HSE06+D3 run on NaCl-type SnSe finished: cell volume V = 205.8 Å³, number of formula units Z = 4
HSE12s run on ZrIr2Pd [P4/mmm] finished: cell volume V = 61.27 Å³, number of formula units Z = 1
SevenNet-0 (machine-learned potential) run on CrPdP [P-62m] finished: cell volume V (Z = 3) = 128.3 Å³, volume per atom = 14.25 Å³
PBEsol run on CaIn5Pb2 [P4/mmm] finished: cell volume V = 213.5 Å³, number of atoms in the cell = 8
PBE run on DyCo2B2 [I4/mmm] finished: cell volume V (Z = 2) = 118.0 Å³
EAM (force field) run on TiCo3Al2 [P-3m1] finished: cell volume V = 81.52 Å³, number of atoms in the cell = 6
r²SCAN run on RbCaRh4SiP3 [I4/mmm] finished: cell volume V (40 atoms) = 744.8 Å³
PBEsol run on Ca4P6N12Te [I-43m] finished: cell volume V (Z = 2) = 673.9 Å³
r²SCAN run on PdCu5 [P-62m] finished: cell volume V = 72.67 Å³, number of atoms in the cell = 6
PBE run on V3ReB4 [Pmm2] finished: cell volume V (Z = 1) = 74.40 Å³
PBEsol run on As2O2Se [I4/mmm] finished: cell volume V (10 atoms) = 139.4 Å³, volume per atom = 13.94 Å³
r²SCAN run on K2Mn2MoN4 [P4_2/nnm] finished: cell volume V = 320.8 Å³, number of formula units Z = 2
HSE06 run on Mg3RuPd2InGa2 [Amm2] finished: cell volume V (18 atoms) = 306.2 Å³, volume per atom = 17.01 Å³
rev-vdW-DF2 run on PdTa2S6 [C2/m] finished: cell volume V (18 atoms) = 332.3 Å³
r²SCAN run on Mg2Pd3Al [Cmmm] finished: cell volume V (Z = 4) = 364.6 Å³
PBE run on Ti2TaN3 [Immm] finished: cell volume V (12 atoms) = 120.1 Å³, volume per atom = 10.01 Å³
r²SCAN run on CdAg3 [P6_3/mmc] finished: cell volume V = 143.8 Å³, number of formula units Z = 2
PET-OMAD-S (machine-learned potential) run on Sr2Cu2Ag [Immm] finished: cell volume V (Z = 2) = 231.1 Å³
PBE run on MoGeSi [Cmcm] finished: cell volume V = 173.6 Å³, number of atoms in the cell = 12, volume per atom = 14.47 Å³
r2SCAN+rVV10 run on CsSrCrS4 [P2_1/m] finished: cell volume V (Z = 2) = 382.1 Å³
rev-vdW-DF2 run on TlF [Cmcm] finished: cell volume V = 181.5 Å³, number of atoms in the cell = 8
r2SCAN+U run on Cu2O [C2/m] finished: cell volume V (72 atoms) = 910.8 Å³
LDA+U run on AlVO4 [F-43m] finished: cell volume V = 503.1 Å³, number of formula units Z = 4
r2SCAN+rVV10 run on PbIn2O4 [Pnma] finished: cell volume V = 376.6 Å³, number of formula units Z = 4